Calculated properties

| crystal | symmetry | theory | result |
|---|---|---|---|
| monoclinic Ga2Cu5S7 | C2, monoclinic | r2SCAN meta-GGA | electric field gradient V_zz at Ga 2.08 ×10²¹ V/m²; η of the EFG at Ga 0.14; absolute value of the nuclear quadrupole coupling constant of gallium 8.62 MHz; highest Ga NQR frequency 4.32 MHz |
| Cr2Mn4GeSiC2 | Amm2 | r2SCAN+DMFT at 600 K with a fixed double counting, paramagnetic | E_g (DMFT, paramagnetic) 0.0 eV; instantaneous on-site magnetic moment m_inst (DMFT) 2.92 Bohr magnetons; local magnetic moment at long times in dynamical mean-field theory 2.42 Bohr magnetons |